{"compound": "RhPd5", "space_group": "P4/mmm", "method": "DFT-HSE06", "volume of the conventional unit cell (6 atoms) [Å³]": 88.20}
{"compound": "MgYPdAu", "space_group": "F-43m", "method": "DFT-HSE06", "volume of the conventional unit cell [Å³]": 318.2, "number of atoms in the cell": 16}
{"compound": "AgLaO2", "space_group": "I4_1/amd", "method": "DFT-r2SCAN", "volume of the conventional unit cell [Å³]": 267.8, "number of atoms in the cell": 16}
{"compound": "half-Heusler YPdSb", "space_group": "F-43m", "method": "SevenNet-l3i5 (machine-learned potential)", "volume of the conventional unit cell [Å³]": 289.6, "number of atoms in the cell": 12}
{"compound": "B4NP2As", "space_group": "Cm", "method": "PET-MAD-S 1.6 (machine-learned potential)", "volume of the conventional unit cell [Å³]": 177.3, "number of atoms in the cell": 16}
{"compound": "Ga2Al2As3P", "space_group": "Fmm2", "method": "DFT-r2SCAN", "volume of the conventional unit cell [Å³]": 710.2, "number of atoms in the cell": 32}
{"compound": "NaLiBi2O6", "space_group": "Cmmm", "method": "MACE-MPA-0 (machine-learned potential)", "volume of the conventional unit cell [Å³]": 274.3, "number of formula units Z": 2, "volume per atom [Å³]": 13.72}
{"compound": "InGa3As3N", "space_group": "Pm", "method": "DFT-HSE06", "volume of the conventional unit cell [Å³]": 166.0, "number of formula units Z": 1, "volume per atom [Å³]": 20.75}
{"compound": "GaAlN2", "space_group": "R3m", "method": "r2SCAN+rVV10+SOC", "volume of the conventional unit cell (hexagonal axes) [Å³]": 260.4, "number of formula units Z": 6}
{"compound": "Hf2SnS5Se", "space_group": "Cm", "method": "rev-vdW-DF2", "volume of the conventional unit cell [Å³]": 416.0, "number of formula units Z": 2, "volume per atom [Å³]": 23.11}
{"compound": "Cu2HfSeS2", "space_group": "C2/m", "method": "DFT-r2SCAN", "volume of the conventional unit cell [Å³]": 476.6, "number of formula units Z": 4}
{"compound": "CaPtGa2", "space_group": "Cmcm", "method": "DFT-r2SCAN", "volume of the conventional unit cell [Å³]": 304.6, "number of atoms in the cell": 16}
{"compound": "Li3TaSSe3", "space_group": "R3m", "method": "PET-MAD-S 1.6+D3(BJ) (machine-learned potential)", "volume of the conventional unit cell (hexagonal axes) [Å³]": 682.6, "number of atoms in the cell": 24}
{"compound": "Nb4Pb3", "space_group": "I4/mmm", "method": "DFT-PBEsol", "volume of the conventional unit cell [Å³]": 288.1, "number of formula units Z": 2}
{"compound": "La2ScAlO6", "space_group": "P2_1/c", "method": "MACE-MPA-0 (machine-learned potential)", "volume of the conventional unit cell (Z = 2) [Å³]": 245.9}
{"compound": "AgCuZnSnTe4", "space_group": "I-4", "method": "r2SCAN+rVV10", "volume of the conventional unit cell (Z = 2) [Å³]": 477.1, "volume per atom [Å³]": 29.82}
{"compound": "EuRh2In", "space_group": "Cmcm", "method": "DFT-PBE", "volume of the conventional unit cell (Z = 4) [Å³]": 328.5}
{"compound": "Hf3AuN", "space_group": "Pm-3m", "method": "DFT-r2SCAN", "volume of the conventional unit cell [Å³]": 84.30, "number of formula units Z": 1}
{"compound": "Ti3Zn2Si", "space_group": "P4/mmm", "method": "SOGGA", "volume of the conventional unit cell (6 atoms) [Å³]": 86.59}
{"compound": "V3WCN2", "space_group": "Imm2", "method": "DFT-r2SCAN", "volume of the conventional unit cell (14 atoms) [Å³]": 139.5, "volume per atom [Å³]": 9.964}
{"compound": "dolomite calcium magnesium carbonate", "space_group": "R-3", "method": "DFT-r2SCAN", "volume of the conventional unit cell (hexagonal axes) [Å³]": 319.2, "number of atoms in the cell": 30}
{"compound": "NiAs-type IrSn", "method": "DFT-PBEsol", "volume of the conventional unit cell [Å³]": 76.88, "number of formula units Z": 2, "volume per atom [Å³]": 19.22}
{"compound": "Ta3NbFe2", "space_group": "P4/mmm", "method": "DFT-r2SCAN", "volume of the conventional unit cell [Å³]": 94.20, "number of formula units Z": 1}
{"compound": "BaAg2PuCl8", "space_group": "P-1", "method": "r2SCAN+rVV10", "volume of the conventional unit cell (12 atoms) [Å³]": 330.6, "volume per atom [Å³]": 27.55}
{"compound": "zinc-blende gallium arsenide", "space_group": "F-43m", "method": "PBE+D4", "volume of the conventional unit cell [Å³]": 181.9, "number of atoms in the cell": 8, "volume per atom [Å³]": 22.74}
{"compound": "Ti3GeO8", "space_group": "Pmmm", "method": "SevenNet-0 (machine-learned potential)", "volume of the conventional unit cell (Z = 1) [Å³]": 125.8, "volume per atom [Å³]": 10.48}
{"compound": "TiNi (nitinol)", "space_group": "P4/nmm", "method": "optB86b-vdW", "volume of the conventional unit cell (Z = 2) [Å³]": 53.51, "volume per atom [Å³]": 13.38}
{"compound": "CuRhO3", "space_group": "Cmmm", "method": "DFT-r2SCAN", "volume of the conventional unit cell [Å³]": 207.4, "number of atoms in the cell": 20, "volume per atom [Å³]": 10.37}
{"compound": "Sc2Ni3MnGe4", "space_group": "P-4m2", "method": "MACE-MPA-0 (machine-learned potential)", "volume of the conventional unit cell [Å³]": 154.7, "number of formula units Z": 1, "volume per atom [Å³]": 15.47}
{"compound": "BaRhB", "space_group": "P4/nmm", "method": "r2SCAN+rVV10", "volume of the conventional unit cell [Å³]": 148.0, "number of formula units Z": 2}
{"compound": "Ba3Ti2O7", "space_group": "Fmm2", "method": "DFT-r2SCAN", "volume of the conventional unit cell (Z = 4) [Å³]": 691.0, "volume per atom [Å³]": 14.40}
{"compound": "W2Ru5Ag", "space_group": "Amm2", "method": "DFT-r2SCAN", "volume of the conventional unit cell (Z = 2) [Å³]": 229.5}